Calculated properties

gahnite (zinc aluminate) / PBEsol / unit-cell volume (Z = 8) 531.0 Å³
YCo2Ge2 (I4/mmm) / r²SCAN / unit-cell volume (Z = 2) 157.9 Å³
pyrochlore Lu2Hf2O7 (Fd-3m) / AM05 / conventional cell volume 1100 Å³ / number of formula units Z 8
RuCuBe2 (P4/mmm) / PBEsol / unit cell volume 40.48 Å³ / number of atoms in the cell 4